Calculated properties

Compound & Symmetry & Case & Functional & Remark & Conduction-band effective mass [m₀] \\
\hline
NbYO4 & P2/c, no. 13 & - & LDA & - & 1.81 \\
ordered Cs0.25Rb0.25K0.5SrBi & I4mm, no. 107 & - & r2SCAN & - & 0.19 \\
Ag3CoC6N6 & P-31m, no. 162 & - & revTPSS & - & 1.33 \\
C2H6Cd & P2_1/c, no. 14 & pressure: 0.5 GPa & r²SCAN+D3(BJ) & doubtful & 0.82 \\
ZrAl2BaO6 & R32, no. 155 & - & HSE06 & doubtful: two programs disagree under PBEsol & 0.91 \\
NH4Ge3O4(BO4) & P-1 & - & r2SCAN & - & 0.51 \\
Mg6SeS2Te3 & P31m, no. 157 & - & r2SCAN & - & 0.25 \\
PtSrI6 & R-3m, no. 166 & - & HSE06+D3 & doubtful & 0.18 \\